{"compound": "TbAgTe2", "space_group": "P-42_1m", "method": "r2SCAN and r2SCAN+rVV10", "largest electro-optic tensor element r_ij [pm/V]": 1.17, "maximum electro-optic figure of merit n³r [pm/V]": 35.8, "highest n³r normalized by the relative permittivity in the field direction [pm/V]": 1.96}